Calculated properties

Ge3Se2S in Amm2 / rev-vdW-DF2 / atomic volume: 23.1 Å³/atom
WAlO4 in C2/m, +1% equibiaxial strain in (010), other strain components zero / PET-OMat-S+D3(BJ) (machine-learned potential) (remark: doubtful; without LO-TO splitting) / ω_max(Γ): 813 cm^-1
SrY2AgAu2In3 in Amm2 / r2SCAN meta-GGA / spectral width of the indefinite-permittivity range: 0.00 eV / average interband ε₂ between 800 and 2500 nm: 35
Ba6MgAu2 in Immm / r2SCAN meta-GGA / Fermi-level DOS including spin-orbit effects: 0.79 per eV per atom
Fe2ZnSn4 in R-3m / HSE06 hybrid DFT (remark: not the ground state; doubtful: it includes the strain energy of another functional's geometry) / formation energy per atom: 0.17 eV per atom
WAs in Cmcm, +3% biaxial strain in the (001) plane / r2SCAN meta-GGA / atomic volume: 16.2 Å³/atom
Ni3Te4 in C2/m / r2SCAN meta-GGA / minimum nickel–tellurium bond distance d_min: 2.58 Å
K2BaO2 in R-3m / r²SCAN+D4 / calculated band gap: 1.56 eV
YNb2B6 in P6/mmm / r2SCAN meta-GGA / Y 4d contribution to N(EF) in states per eV per Y atom: 0.21 / Nb 4d contribution to N(EF) in states per eV per Nb atom: 0.68 / B 2p contribution to N(EF) in states per eV per B atom: 0.078
Ba2Cd2O2SeTe in P3m1, using the Ba2Zn2O2SeTe cell parameters / DFT (PBEsol) / lowest Γ-point phonon frequency excluding acoustic modes (imaginary reported as negative): 45.88 cm^-1
CdZnTe2 in Cm, conduction electrons / HSE06 + spin-orbit coupling / S at carrier concentration 1e+18 cm⁻³ and T = 300 K: -214 μV/K / S at carrier concentration 1e+19 cm⁻³ and T = 300 K: -72 μV/K
AgCm3SnS7 in P63 / r2SCAN meta-GGA / abs(ms) on Cm (SOC): 6.54 Bohr magnetons / net μ_spin (SOC): 6.84 μB per formula unit
HoYGeI2 in P3m1 / r²SCAN+rVV10 / density of states effective mass for electrons: 1.1 mₑ / conduction band effective density of states Nc at 300 K: 3.1e+19 cm^-3 / energy separation between the two lowest conduction bands: 2.49 eV / effective hole mass: 0.92 mₑ / hole DOS mass mdh: 1.9 mₑ / valence-band effective DOS at 300 K: 6.6e+19 cm^-3
PdSe2 on WSSe / r²SCAN+rVV10 / interlayer binding energy: 15.99 meV Å⁻² / vertical distance between the layers: 3.393 Å / interlayer dipole step: 0.066 eV
RbMgScBr6 in P-31c / r²SCAN+rVV10 / electron eff. mass (ab plane): 17 mₑ
Ti3NbRu4 in Pmmm / r2SCAN meta-GGA / elastic stiffness C11: 434 GPa / elastic stiffness C12: 138 GPa / elastic stiffness C13: 137 GPa / elastic stiffness C22: 378 GPa / elastic stiffness C23: 193 GPa / elastic stiffness C33: 377 GPa
K2PbSeSO8 in R3m / HSE06 hybrid DFT / formation energy per atom: -1.48 eV per atom
DyCo(CN)6·4H2O in Cmcm / r²SCAN+rVV10 / elastic stiffness C11: 69.1 GPa / elastic stiffness C12: 28.3 GPa / elastic stiffness C13: 40.9 GPa / elastic stiffness C22: 53.2 GPa / elastic stiffness C23: 35.7 GPa / elastic stiffness C33: 67.3 GPa
Ni2Al2Si in Pmmn / r2SCAN meta-GGA / average Bader charge of Ni: -1.86 e / average Bader charge of Al: 1.91 e / average Bader charge of Si: -0.11 e
AlVCl4I2 in C2/m, using the VCrCl4I2 cell parameters / PBEsol+DMFT / largest paramagnetic-state d-shell local moment at long times: 2.064 Bohr magnetons / largest instantaneous d-shell moment m_inst: 2.311 Bohr magnetons
ScSbS3 in R-3 / DD-r²SCANH with spin-orbit coupling / calculated band gap: 1.36 eV
cadmium hexacyanoruthenate(II) in P-31m, hole-type charge carriers / HSE06 + spin-orbit coupling / maximum PF/τ at 300 K: 7.8 ×10¹⁰ W/(m K² s) / maximum PF/τ at 600 K: 15 ×10¹⁰ W/(m K² s) / maximum PF/τ at 900 K: 18 ×10¹⁰ W/(m K² s)
Nb2CoNi3 in P63/mmc / r2SCAN meta-GGA / electric field gradient Vzz at Nb: -0.79 ×10²¹ V/m² / Nb-site field-gradient asymmetry parameter: 0.00 / absolute value of the nuclear quadrupole coupling constant of niobium: 6.14 MHz / highest Nb NQR frequency: 1.02 MHz / electric field gradient Vzz at Co: 1.49 ×10²¹ V/m² / Co-site field-gradient asymmetry parameter: 0.00
Cs2Tl3AgF12 in R-3m / r2SCAN meta-GGA / minimum thallium–fluorine bond distance d_min: 2.08 Å / minimum silver–fluorine bond distance d_min: 2.47 Å / minimum cesium–fluorine bond distance d_min: 3.09 Å